Simulation summary

DFT (r2SCAN) run on Ca3CuAl3Si2 (P-62m) finished: unscreened plasma frequency = 2.46 eV, root mean square (RMS) electron velocity on the Fermi surface = 4.67 ×10⁵ m/s, λ × ρ0 = 40.8 ×10⁻¹⁶ Ω m², ωp,min = 2.27 eV, max. plasma freq. = 2.54 eV, ρλ product along the best axis = 39.9 ×10⁻¹⁶ Ω m²
DFT (r2SCAN) run on ScTiCu4Zn2 (#123) finished: unscreened plasma frequency = 4.24 eV, root mean square (RMS) electron velocity on the Fermi surface = 4.40 ×10⁵ m/s, λ × ρ0 = 13.1 ×10⁻¹⁶ Ω m², ωp,min = 4.14 eV, max. plasma freq. = 4.44 eV, ρλ product along the best axis = 12.0 ×10⁻¹⁶ Ω m²